Simulation summary

Within r²SCAN, Li3Cr2US6 (space group C2/m, no. 12) is found to have a density of states at the Fermi level with spin-orbit coupling of 0.09 per eV per atom.